DFT results

## Mn7BO12 (space group I4_1/acd, #142)
r²SCAN+U results
net magnetization: 1.40 μB per atom